With DFT-r2SCAN, we obtain for aluminum tungsten selenide (AlW4Se8) (space group F-43m) a bulk modulus of 91 GPa. Calculations on BaSrPb2Te4 (space group P2/m) with DFT-r2SCAN yield a bulk modulus of 37 GPa. With DFT-HSE06, we obtain for rubidium potassium zinc selenide (RbKZnSe) (space group F-43m) a bulk modulus of 16 GPa. Calculations on intermetallic Mo6Al7 (space group R-3m) with DFT-PBEsol yield a bulk modulus of 181 GPa. Calculations on intermetallic Gd3Ni2 (space group C2/m) with DFT-r2SCAN yield a bulk modulus of 56 GPa. With DFT-r2SCAN, we obtain for Sc2RhAu (space group P4/mmm) a bulk modulus of 131 GPa. Calculations on intermetallic Co2Al3 (space group P-3m1) with DFT-r2SCAN yield a bulk modulus of 153 GPa. With DFT-PBEsol, we obtain for intermetallic HfTiMnPt (space group P4mm) a bulk modulus of 197 GPa. Calculations on cobalt tin boride (Co6Sn2B) (space group Fm-3m) with DFT-r2SCAN yield a bulk modulus of 166 GPa. With DFT-PBEsol, we obtain for intermetallic Nb4Ga3 (space group P6/mmm) a bulk modulus of 175 GPa. With r2SCAN+U, we obtain for CuMn2Fe3(PO4)6 (space group P1) a bulk modulus of 112 GPa. With DFT-r2SCAN, we obtain for Lu2Ti2O5Se2 (space group I4/mmm) a bulk modulus of 64 GPa.